Calculated properties

Task: estimate the r2SCAN+rVV10 result for trigonal SiO2(10-10) grown on rhombohedral MnTiO3(01-12).
Answer: shortest interatomic distance across the interface 1.62 Å

Task: estimate the r²SCAN result for Ba2Ni2Ga3 [C2/m].
Answer: real dielectric function ε_1(633 nm) -0.13 and Im(ε) at 633 nm 16

Q: What does r²SCAN give for BiAl2Se [R-3m]?
A: The calculated E_gap is 0.00 eV.

Q: What does HSE06+BSE give for MnZrSr2O6 [Fm-3m] (remark: not the ground state)?
A: The lowest direct exciton binding energy is 1.079 eV.

In experiments on Pb0.50Sn0.50Te (alloy), the electronic permittivity is 35.3 (4.5e+20 carriers per cm³, 77 K, p-type, infrared reflectivity).
Task: estimate the r2SCAN+rVV10 shifted to the HSE06 gap result for SnPbTe2 [R-3m].
Answer: n(0) 5.57, high-frequency dielectric constant 31.1, real part of the complex refractive index at 589 nm 4.80, long-wavelength birefringence 0.004, birefringence Δn at 589 nm 0.025 and optical absorption edge at 1 μm⁻¹ (direct transitions only) 0.89 eV

Task: estimate the r2SCAN with spin–orbit coupling result for Ag3Y3TeS8 [R-3m].
Answer: 900 K intrinsic carrier concentration 1e+16 cm⁻³

Task: estimate the r²SCAN result for Ti4Pd3Cu4 [Immm].
Answer: calculated E_gap 0.00 eV

Task: estimate the HSE06 result for Mg on Ga's site in BaGaSnH [P3m1].
Answer: (0/1−) level relative to the valence band maximum 0.00 eV and (0/1−) level's depth below the conduction band minimum 0.82 eV

Q: What does r²SCAN give for LaPtGeSi [Cmcm] (no spin)?
A: The formation enthalpy is -1.01 eV atom⁻¹.

Task: estimate the r²SCAN result for In4NaI5 [R-3m].
Answer: directional harmonic mean hole mass ⟨1/m_h*⟩⁻¹ 0.349 m_0, G_H 6.21 GPa, Young's modulus (Voigt–Reuss–Hill average) 16.47 GPa, elastic stiffness constant C11 22.81 GPa and elastic stiffness constant C12 9.51 GPa

Task: estimate the r2SCAN+rVV10 result for the (100) face of MnAlO4H [Pm] (remark: may be polar).
Answer: surface energy per unit area 1.41 J m⁻²

Task: estimate the r2SCANh result for TaTi7Ca32N32 [P1].
Answer: calculated density 3.29 g/cc

Task: estimate the HSE06 with spin–orbit coupling result for the Cd0.5625Mg0.4375S0.875Te0.125/CdS heterojunction on CdS(001).
Answer: CBO (CdS − Cd0.5625Mg0.4375S0.875Te0.125) -0.512 eV, VBO (Cd0.5625Mg0.4375S0.875Te0.125 − CdS) 0.285 eV, calculated band gap of Cd0.5625Mg0.4375S0.875Te0.125 2.336 eV and calculated band gap of CdS 2.109 eV

Task: estimate the r²SCAN result for Sr2ErCu2GaO7 [Ima2].
Answer: mean atomic volume 12.8 Å³/atom

Task: estimate the r2SCAN+rVV10 result for C24H16Cd2N14O6 [P-1].
Answer: Cd 4d PDOS per atom integrated over occupied states 10, band center ε_4d − E_VBM of occupied Cd states -6.69 eV, C 2p PDOS per atom integrated over occupied states 2.7, band center ε_2p − E_VBM of occupied C states -5.32 eV, O 2p PDOS per atom integrated over occupied states 4.5 and band center ε_2p − E_VBM of occupied O states -3.50 eV

Task: estimate the r2SCAN+rVV10 result for orthorhombic BaSi2O5(100) grown on cubic ZnS(111)A.
Answer: interface separation energy 0.480 J m⁻², shortest interatomic distance across the interface 2.04 Å and interface dipole potential -1.71 eV

Task: estimate the r2SCAN+rVV10 with HSE06 band edges result for a bromine substitutional on tellurium (Br_Te) in K2Te3 [Pnma] (site 4c at 0.24 0.25 0.79, in the growth that favours it most).
Answer: formation energy in the +1 charge state with the Fermi level at the valence band maximum 0.44 eV and formation energy in the -1 charge state with the Fermi level at the valence band maximum 1.76 eV

Q: What does MACE-MPA-0 (machine-learned potential) give for Zr2Pr2O5S2 [I4/mmm]?
A: The elastic stiffness constant C44 is 26.02 GPa, the Poisson's ratio (Hill) is 0.346, the polycrystalline longitudinal sound velocity is 5.893 km/s, the v_t (polycrystal) is 2.857 km/s and the Debye temperature derived from elastic moduli is 363.7 K.

Task: estimate the DD-RSH-CAM result for a nickel substitutional on bismuth (Ni_Bi) in rhombohedral BiI3.
Answer: (0/1−) level relative to the valence band maximum 0.08 eV and (0/1−) level's depth below the conduction band minimum 3.43 eV

Q: What does MACE-MPA-0 (machine-learned potential) give for TiCo2Sn [Fm-3m] (on the lattice of HfCo2Sn)?
A: The softest optical mode frequency at q = 0 (negative if unstable) is 136.4 cm-1.

Q: What does r2SCAN+U give for SrCo4O8 [C2/m] (at 600 K)?
A: The κ_L,a is 15 W/(m K), the κ_ph ∥ b is 17 W/(m K) and the lattice thermal conductivity κ_l in the c direction is 5.4 W/(m K).

Q: What does r²SCAN give for Mg2OS [Pmmn]?
A: The u_rms(Mg) along a at 298 K is 0.092 Å, the r.m.s. amplitude of vibration of magnesium parallel to the b axis at 298 K is 0.080 Å, the rms thermal displacement of Mg atoms parallel to c at 298 K is 0.087 Å, the u_rms(O) along a at 298 K is 0.076 Å, the r.m.s. amplitude of vibration of oxygen parallel to the b axis at 298 K is 0.062 Å and the rms thermal displacement of O atoms parallel to c at 298 K is 0.074 Å.

Q: What does r²SCAN give for ZnPd3Sc2 [P-3m1]?
A: The d_NN(Pd–Zn) is 2.67 Å and the d_NN(Sc–Pd) is 2.69 Å.

Q: What does r²SCAN give for Ge on Ga's site next to Sn on Ga's site in β-Ga2O3 [C2/m]?
A: The E_b ((Ge_Ga–Sn_Ga)[2+] formed from Ge_Ga[1+] + Sn_Ga[1+], positive means attraction) is -0.37 eV.

Q: What does optB88-vdW give for Sc3HfN4 [Cmmm] (-3% uniaxial strain along [001], other dimensions held)?
A: The electronic density of states near the Fermi level (within about 0.2 eV) is 0.142 states/eV per atom.

Q: What does HSE06 with spin–orbit coupling give for In0.125Al0.875N/Al0.1875Ga0.8125N on AlN(0001)?
A: The CBO (Al0.1875Ga0.8125N − In0.125Al0.875N) is -0.362 eV, the calculated band gap of In0.125Al0.875N is 4.462 eV and the calculated band gap of Al0.1875Ga0.8125N is 3.693 eV.

Q: What does r²SCAN give for SnCuTi [I4/mmm]?
A: The energy width ΔE of the hyperbolic window is 0.00 eV and the average interband dielectric loss factor ε″ over the 800–2500 nm band is 26.

Task: estimate the r2SCAN+rVV10 result for Bi2Sr6AsP [P21/c].
Answer: modulus of rigidity (G) 17.2 GPa, modulus of elasticity in tension 44.0 GPa, Poisson's ratio σ 0.28, calculated density 4.64 g/cc, hydrostatic bulk modulus 33.4 GPa and elastic anisotropy (universal index) 0.22

Task: estimate the HSE06 result for MnHgRb2Br6 [C2/m].
Answer: calculated minimum direct band gap 1.59 eV and calculated band gap including spin-orbit coupling 1.58 eV

Q: What does r²SCAN give for Ti2ZnAl [P4/mmm]?
A: The lattice parameter along the a axis is 2.812 Å and the cell length c is 7.882 Å.

Task: estimate the r2SCAN+rVV10 shifted to the HSE06 gap result for HgLa7Br12 [R-3].
Answer: coefficient of direct absorption for 589 nm light 11 per μm and ideal solar cell efficiency for a 0.5 μm thick absorber with direct absorption only 0.5 %

Q: What does r2SCAN+U give for Ba7Ca2Mn3V2O20 [R-3m]?
A: The energy above the convex hull is 0.0 meV per atom and the calculated density is 5.33 g/cc.